Compound  Space group  Case  Theory  Remark  Result
Sr$_{2}$FeNiO$_{6}$  Fm-3m, #225  -  WC  doubtful  spin polarisation near the Fermi level -40.06 %
LaSnO  -  slab cut parallel to the (100) plane, film thickness ~10 Å, plane indexed on the ordered lattice, Gd replacing the outermost La atoms  HSE06  -  spin polarisation near the Fermi level -0.48 %; largest spin moment on one atom 6.907 μB
Mg$_{7}$TiH$_{16}$  Fm-3m, #225  neutral magnesium self-interstitial, 24-atom host supercell  TPSS  doubtful  spin polarisation near the Fermi level -13.22 %
Eu4Sb2O  I4/mmm  -  PBEsol  -  spin polarisation near the Fermi level 98.47 %; largest spin moment on one atom 6.728 μB
YNp$_{3}$H$_{8}$  Pm-3m, #221  -  PBEsol  -  spin polarisation near the Fermi level 71.78 %; shear modulus (Hill average) 34.12 GPa; Young's modulus (Hill average) 90.18 GPa; highest zone-centre vibration of the computed cell 1129 cm⁻¹; largest spin moment on one atom 2.977 μB; energy of mixing from NpH2 and YH2 in the Fm-3m structure -0.530 meV/atom
Mg$_{6}$MnGa$_{2}$  P-62m, #189  (10-10) face, 13.9 Å thick  LDA  not the ground state; doubtful  spin polarisation near the Fermi level -41.16 %
Cr$_{4}$MgGa  P4/nmm, #129  constrained to the Cr$_{4}$AlGa lattice  r2SCAN+rVV10  doubtful  spin polarisation near the Fermi level 10.17 %; largest spin moment on one atom 2.440 μB
VNi$_{7}$  P-6m2, #187  constrained to the HfNi$_{7}$ lattice  r2SCAN  doubtful  spin polarisation near the Fermi level -71.75 %; largest spin moment on one atom 1.083 μB
NiCu3Al2  P3m1  Si substituting for Al (site 3 of 4), 25% Si  optB86b-vdW  -  spin polarisation near the Fermi level -8.94 %; largest spin moment on one atom 0.274 μB
Mg$_{3}$Gd  Fm-3m, #225  gadolinium-site calcium, substitution level 1/8  PBEsol  not the ground state  spin polarisation near the Fermi level -60.67 %; net spin moment of the cell 49.72 μB; largest spin moment on one atom 7.071 μB
Hf$_{2}$VS$_{6}$  R-3, #148  pressure: 2 GPa  rev-vdW-DF2  -  spin polarisation near the Fermi level 93.45 %; largest spin moment on one atom 1.017 μB
Mn5Co6Cd  Cmmm  -  PBEsol  -  spin polarisation near the Fermi level 54.63 %; largest spin moment on one atom 2.964 μB